DFT results

BaCl2·H2O in Pnma by r2SCAN => position of the strongest infrared absorption band 3565 1/cm, highest infrared intensity among the vibrational modes 752 km/mol, total infrared intensity 2538 km/mol, maximum polar-mode LO frequency ωLO 3749 1/cm
BaGeO5Sn in C2/c, #15 by r2SCAN => position of the strongest infrared absorption band 697 1/cm, highest infrared intensity among the vibrational modes 783 km/mol, total infrared intensity 5379 km/mol, maximum polar-mode LO frequency ωLO 831 1/cm
BDy3O9W in P63, #173 by r2SCAN => position of the strongest infrared absorption band 1346 1/cm, highest infrared intensity among the vibrational modes 2372 km/mol, total infrared intensity 12733 km/mol, maximum polar-mode LO frequency ωLO 1384 1/cm
Ba2Sr(PO4)2 in R-3m by r2SCAN => position of the strongest infrared absorption band 986 1/cm, highest infrared intensity among the vibrational modes 3455 km/mol, total infrared intensity 8274 km/mol, maximum polar-mode LO frequency ωLO 1155 1/cm
B3O9Sr3Y in R-3, #148 by r2SCAN => position of the strongest infrared absorption band 1195 1/cm, highest infrared intensity among the vibrational modes 3763 km/mol, total infrared intensity 12008 km/mol, maximum polar-mode LO frequency ωLO 1355 1/cm
C8HCsN4O2 in P-1, #2 by r2SCAN+rVV10 and r2SCAN => position of the strongest infrared absorption band 3173 1/cm, highest infrared intensity among the vibrational modes 3122 km/mol, total infrared intensity 9803 km/mol, maximum polar-mode LO frequency ωLO 3205 1/cm
HoSe2Tl in R-3m, #166 by r2SCAN+rVV10 and r2SCAN => position of the strongest infrared absorption band 127 1/cm, highest infrared intensity among the vibrational modes 644 km/mol, total infrared intensity 985 km/mol, maximum polar-mode LO frequency ωLO 200 1/cm
phase III KNO3 by r2SCAN => position of the strongest infrared absorption band 1373 1/cm, highest infrared intensity among the vibrational modes 1826 km/mol, total infrared intensity 2029 km/mol, maximum polar-mode LO frequency ωLO 1465 1/cm
double perovskite BiCs2F6Na by r2SCAN => position of the strongest infrared absorption band 290 1/cm, highest infrared intensity among the vibrational modes 1479 km/mol, total infrared intensity 2163 km/mol, maximum polar-mode LO frequency ωLO 389 1/cm
BaMn2O8P2 in R-3, #148 by r2SCAN+U and HSE06 => position of the strongest infrared absorption band 938 1/cm, highest infrared intensity among the vibrational modes 3894 km/mol, total infrared intensity 8522 km/mol, maximum polar-mode LO frequency ωLO 1175 1/cm
FeSe2 in Pa-3, #205 by r2SCAN => position of the strongest infrared absorption band 309 1/cm, highest infrared intensity among the vibrational modes 886 km/mol, total infrared intensity 1065 km/mol, maximum polar-mode LO frequency ωLO 339 1/cm
B2Ba2O5 in P21/c, #14 by r2SCAN => position of the strongest infrared absorption band 1363 1/cm, highest infrared intensity among the vibrational modes 1999 km/mol, total infrared intensity 6957 km/mol, maximum polar-mode LO frequency ωLO 1471 1/cm